Formula  Space group  Method  E(trivalent) − E(divalent) [eV per ion]  Relative volume decrease for the 2+ → 3+ valence transition [%]
EuRhC₂  Amm2, No. 38  r²SCAN+U  0.04  8.6